SnGaPtCa (Cmc2_1); DFT-r2SCAN; reflectance (450 nm) 51 %; reflectance (550 nm) 49 %; reflectance (633 nm) 50 %; reflectance (650 nm) 51 %
CrF3·3H2O (R3m); r2SCAN+U+rVV10; quadrupole coupling size (O) 8.75 MHz; highest NQR line (O) 2.50 MHz; field gradient Vzz (H) 3.14 ×10²¹ V/m²; field gradient's asymmetry (H) 0.15; quadrupole coupling size (H) 0.217 MHz; highest NQR line (H) 0.171 MHz
CuAl2-type Ta2Ni (I4/mcm), at 600 K; DFT-r2SCAN (remark: metallic, and in good metals electrons carry most of the heat; by r2SCAN, their part is 18 W/(m K) at 300 K; the lattice part leaves out scattering by electrons, so may be too high); lattice thermal conductivity (a) 8.0 W/(m K); lattice thermal conductivity (b) 8.0 W/(m K); lattice thermal conductivity (c) 12 W/(m K)
VAg3Se2S2 (Cmm2); DFT-r2SCAN; powder d 6.88 pm/V; largest d with pump and harmonic polarised alike 12.8 pm/V; Miller ratio 0.058 pm/V
Nd2MoO4(SeO3)2 (P-1); DFT-r2SCAN; mean Bader charge (Nd) 2.33 e; mean Bader charge (Mo) 2.74 e; mean Bader charge (Se) 2.10 e; mean Bader charge (O) -1.16 e
GaZnCuSe3 (Cm), 600 K; DFT-r2SCAN; frequency below which heat is carried in 100 nm grains (50%) 47 cm-1; frequency below which heat is carried in 100 nm grains (90%) 101 cm-1
HoCoSi2 (Cmcm), (110) surface, no spin; DFT-r2SCAN; work function 3.4 eV
GaScBa(11-20) slab (P-62m); DFT-PBEsol; surface energy 0.7 J/m2
DyCsGeI6 (P312); r2SCAN+rVV10; distance to the next valence band 0.41 eV
Cr2AcNaO8 (I-4m2); r2SCAN shifted to the HSE06 gap; refractive index at long wavelengths 2.00; electronic permittivity 4.01; refractive index at 589 nm 2.08; birefringence at long wavelengths 0.112; birefringence at 589 nm 0.124; Abbe number 17
Al2MnPu (Cmcm); r2SCAN, at 300 K with vibrations; volume at 300 K with vibrations by r2SCAN 18.25 Å³ per atom
Mn6O7F5 (P1); r2SCAN+U; electron density of states mass 1.8 m_e; effective density of conduction states at 300 K 6.2e+19 per cm³; distance to the next conduction band of its spin 0.45 eV; hole mass 2.4 m_e; hole density of states mass 3.7 m_e; effective density of valence states at 300 K 1.8e+20 per cm³
TiThO4 (I4_1/a); DFT-PBEsol; volume 13 Å³/atom
Ga3InN4 (Cm); DFT-r2SCAN; specific heat at 300 K 0.385 J/(g K)
AlPt5 (C2/m); DFT-r2SCAN; unscreened plasma energy of free electrons 5.68 eV; least unscreened plasma energy over polarisations 4.21 eV; plasmonic quality −ε1/ε2 at 633 nm 0.58; sunlight absorbed by an opaque piece 29 %; daylight through a 10 nm film 21 %; width of hyperbolic range 0.00 eV
Pt2Si on Si(001), with segregated Mo; r2SCAN with HSE06 band edges (remark: this method failed a lab check: a barrier's change on adding atoms); electron barrier 0.538 eV; hole barrier 0.581 eV
Ir2LaAsSi (I4mm); AM05; volume 18 Å³/atom
Mg5Sc3 (Im-3m); DFT-r2SCAN; states at the Fermi level per eV per atom of its element (Sc 3d) 1.21
U2PtSb4 (P-4m2); r2SCAN+rVV10; states at Fermi level with spin-orbit coupling 0.45 per eV per atom
Ga3In5Cd3HgS16 (R3m); DFT-r2SCAN; calculated least direct gap 1.49 eV
amorphous Mg–Al–Si–O (16 at.% Mg, 14.4 at.% Al, 10.7 at.% Si and 58.9 at.% O); r2SCAN+rVV10 (remark: a learned potential made the glass); Cahill-Pohl minimum thermal conductivity at 300 K 1.3 W/(m K); Cahill-Pohl minimum thermal conductivity at high temperature 1.6 W/(m K); longitudinal speed of sound 7.12 km/s; transverse speed of sound 3.95 km/s
amorphous Zr–La–O (27.6 at.% Zr, 6.9 at.% La and 65.5 at.% O); r2SCAN+rVV10 (remark: a learned potential made the glass); mean Born charge (La) 4.32 e; mean Born charge (O) -2.60 e; mean Born charge (Zr) 5.10 e
Ni6Nd3Si2 (Im-3m); DFT-r2SCAN; bulk modulus 114 GPa
TiK4SiAs4 (I222); QSGW with the vertex; band gap by QSGW with the vertex 1.56 eV; least direct gap by QSGW with the vertex 1.57 eV